## strontium fluorotitanate (Fm-3m, no. 225)
DFT-r2SCAN results
unit cell volume (32 atoms): 631.8 Å³
volume per atom: 19.74 Å³

## Cs₂KRhH₆ (Fm-3m, no. 225)
vdW-DF2 results
unit cell volume (Z = 4): 733.1 Å³

## Zn2HgAsI3 (Pm)
DFT (LDA) results
unit cell volume: 225.6 Å³
number of atoms in the cell: 7
volume per atom: 32.23 Å³

## La₃MnPO₃Te (P4/nmm, no. 129)
DFT-r2SCAN results
unit cell volume (18 atoms): 370.1 Å³

## KCoS₂ (I-42d, no. 122)
DFT-r2SCAN results
unit cell volume (16 atoms): 356.2 Å³

## strontium lanthanum gallate (I4mm, no. 107)
RPBE results
unit cell volume: 199.0 Å³
number of atoms in the cell: 14

## Ti₂Fe₃Sb₂ (R3m, no. 160)
DFT-r2SCAN results
unit cell volume (hexagonal axes, 21 atoms): 320.2 Å³

## Pr₂Fe₁₅Ga₂C₃ (R-3m, no. 166)
DFT-PBE results
unit cell volume (hexagonal axes): 843.5 Å³
number of formula units Z: 3

## plutonium(IV) fluoride (Ccc2, no. 37)
DFT-r2SCAN results
unit cell volume (20 atoms): 262.6 Å³

## Rh₃InGaS₂ (R-3m, no. 166)
mBEEF results
unit cell volume (hexagonal axes): 352.0 Å³
number of atoms in the cell: 21

## tetragonal silicon(IV) sulfide (I-42d, no. 122)
HSE06+D3 results
unit cell volume (12 atoms): 249.7 Å³

## NbTiMo₂ (Cmmm, no. 65)
PET-OMat-S (machine-learned potential) results
unit cell volume (Z = 2): 131.7 Å³

## cuprite (dicopper oxide)
DFT-PBEsol results
unit cell volume: 75.38 Å³
number of formula units Z: 2

## HfPtCuIn (P4/nmm, no. 129)
PET-OMat-S (machine-learned potential) results
unit cell volume (8 atoms): 145.4 Å³

## Ag₂CdSiSeTe₃ (Cm, no. 8)
DFT (LDA) results
unit cell volume (16 atoms): 457.0 Å³

## PbSiO₄ (P2/c, no. 13)
BEEF-vdW results
unit cell volume: 131.8 Å³
number of formula units Z: 2

## strontium hafnium oxide (Imma, no. 74)
DFT-HSE06 results
unit cell volume: 273.6 Å³
number of formula units Z: 4

## Pb₃Ge₂S₃Se₂ (R3m, no. 160)
DFT (LDA) results
unit cell volume (hexagonal axes): 703.5 Å³
number of atoms in the cell: 30
volume per atom: 23.45 Å³

## Re₂BrCl₈ (C2/m, no. 12)
r2SCAN+rVV10 results
unit cell volume: 583.0 Å³
number of atoms in the cell: 22

## K₄Hf₅O₁₂ (P-3m1, no. 164)
DFT-HSE06 results
unit cell volume: 302.0 Å³
number of atoms in the cell: 21
volume per atom: 14.38 Å³

## zirconium diphosphide (Pnma, no. 62)
DFT-r2SCAN results
unit cell volume (12 atoms): 202.1 Å³
volume per atom: 16.84 Å³

## rock-salt ThN (Fm-3m)
DFT (LDA) results
unit cell volume (8 atoms): 132.6 Å³

## yttrium(III) oxide (C2/m, no. 12)
PET-OMat-S+D3(BJ) (machine-learned potential) results
unit cell volume: 134.6 Å³
number of atoms in the cell: 10

## Co₂AgS₄ (Fd-3m, no. 227)
DFT-r2SCAN results
unit cell volume (Z = 8): 912.4 Å³
volume per atom: 16.29 Å³

## LaGa6 (P4/nbm)
DFT-PBEsol results
unit cell volume: 274.1 Å³
number of formula units Z: 2

## BiAuSc₂O₆ (Imm2, no. 44)
r2SCAN+rVV10 results
unit cell volume: 497.6 Å³
number of atoms in the cell: 40

## BaSrZrTiO₆ (F-43m, no. 216)
WC results
unit cell volume: 528.6 Å³
number of formula units Z: 4

## NaCl-type lanthanum mononitride
DFT-PBE results
unit cell volume: 151.4 Å³
number of formula units Z: 4

## L21 TiRu₂Al
PET-OMat-S (machine-learned potential) results
unit cell volume: 225.7 Å³
number of atoms in the cell: 16
volume per atom: 14.11 Å³

## ScIn₂Se₄ (R-3m, no. 166)
DFT (LDA) results
unit cell volume (hexagonal axes): 554.9 Å³
number of formula units Z: 3

## Sc₄TiZn₅ (P4/mmm, no. 123)
DFT-r2SCAN results
unit cell volume (Z = 1): 178.4 Å³

## MnFeBr₄ (P2₁2₁2, no. 18)
r2SCAN+U+rVV10 results
unit cell volume (12 atoms): 306.7 Å³